Calculated properties

Calculations on monoclinic Al4BaO8Pb in P21, no. 4 with r²SCAN yield a cell volume (Z = 2) of 405.4 Å³ and a volume per atom of 14.48 Å³.
Calculations on tetragonal AsGaS4 in I-4, no. 82 with DFT-LDA yield a unit cell volume of 261.6 Å³ and a number of formula units Z of 2.
With r2SCAN+U, we obtain for orthorhombic BaFeKO3 in Cmce, no. 64 a unit cell volume of 860.2 Å³ and a number of atoms in the cell of 48.
Calculations on trigonal CuScTe2 in P3m1, no. 156 with r2SCAN+rVV10 yield a volume of the conventional unit cell of 102.2 Å³, a number of formula units Z of 1 and a volume per atom of 25.55 Å³.
Calculations on rhombohedral Ac2HfN6P2 in R-3m, no. 166 with r²SCAN yield a unit cell volume (hexagonal axes) of 461.3 Å³, a number of formula units Z of 3 and a volume per atom of 13.98 Å³.
Calculations on hexagonal C2NbSi in P63mc, no. 186 with GGA-PBEsol yield a cell volume V (Z = 2) of 97.19 Å³.
With optB88-vdW, we obtain for SnPtSe4 in C2/c a unit cell volume of 596.7 Å³ and a number of atoms in the cell of 24.
With r2SCAN+rVV10, we obtain for tetragonal As32Cd7Ge8HfIn16 in I-42m, no. 121 a unit cell volume of 3411 Å³ and a number of atoms in the cell of 128.
With GGA-PBE, we obtain for trigonal Al3NP2 in P3m1, no. 156 a unit-cell volume of 103.1 Å³ and a number of atoms in the cell of 6.
With PET-OMat-S (machine-learned potential), we obtain for Fe6PtNi in P4/mmm (remark: doubtful: it relaxed to a cell whose proportions differ from the given one's by over 8%) a volume of the conventional unit cell of 98.05 Å³ and a number of formula units Z of 1.
Calculations on hexagonal BiCs4Rb2Sb in P-6m2, no. 187 with r2SCAN+rVV10 yield a unit-cell volume of 421.4 Å³, a number of formula units Z of 1 and a volume per atom of 52.67 Å³.
Calculations on tetragonal AlNbO4 in I-4m2, no. 119 with r²SCAN yield a unit cell volume of 136.9 Å³ and a number of formula units Z of 2.
Calculations on trigonal Al10NbTa in P312, no. 149 with PET-OMAD-S (machine-learned potential) yield a unit cell volume of 190.6 Å³ and a number of atoms in the cell of 12.
With r²SCAN, we obtain for rhombohedral AuC2Hf4N in R-3m, no. 166 a conventional cell volume (hexagonal axes, 24 atoms) of 340.8 Å³.
Calculations on rhombohedral AgAl2Zn in R-3m, no. 166 with r²SCAN yield a unit cell volume (hexagonal axes) of 191.5 Å³ and a number of atoms in the cell of 12.
With r2SCAN+rVV10, we obtain for NaLiWS4 in Cmcm a cell volume of 670.9 Å³ and a number of formula units Z of 4.